{"compound": "monoclinic Ge2As2O7", "space_group": "C2/c", "method": "HSE06", "calculated energy gap [eV]": 5.59}
{"compound": "tetragonal Sr2Ni3PdSb4", "space_group": "P-4m2", "method": "r2SCAN", "worst-axis resistivity scaling figure of merit ρ_0 × λ [×10⁻¹⁶ Ω m²]": 26.6}
{"compound": "trigonal diiron silicide", "space_group": "P-3m1", "method": "r2SCAN", "remark": "doubtful", "mean atomic volume [A^3/atom]": 10.6}
{"compound": "monoclinic HgSnAs2", "space_group": "Cm", "method": "PBEsol", "ΔE relative to the I-42d configuration [meV atom⁻¹]": 38.91}
{"compound": "a-Al2O3 covered by largely disordered CuHf, with 7 interfacial O atoms per nm²", "method": "r²SCAN with HSE06 band edges", "remark": "a learned potential made the glass; doubtful", "p-type barrier height [eV]": 4.807}
{"compound": "monoclinic Bi2AsS2", "space_group": "C2/m", "method": "HSE06 + SOC", "intrinsic Seebeck coefficient at 300 K [μV/K]": 17, "intrinsic Seebeck coefficient at 600 K [μV/K]": -12, "intrinsic Seebeck coefficient at 900 K [μV/K]": -31}
{"compound": "triclinic C9H6N6", "space_group": "P-1", "method": "r²SCAN+rVV10", "shear modulus [GPa]": 6.7, "Young's modulus E [GPa]": 17.2, "lateral contraction ratio ν": 0.28, "crystal density [g/cm3]": 1.63, "bulk modulus [GPa]": 12.6, "universal anisotropy factor A_U": 6.1}
{"compound": "double perovskite Y2NiRuO6", "system": "at 300 K", "method": "r²SCAN+U", "a-axis κ_ph within one 100 nm crystallite [W m⁻¹ K⁻¹]": 3.9, "intragranular κ_lat along the b axis (grain size 100 nm) [W m⁻¹ K⁻¹]": 4.5, "lattice thermal conductivity κ_L of an individual 100 nm crystallite along the c axis [W m⁻¹ K⁻¹]": 4.3}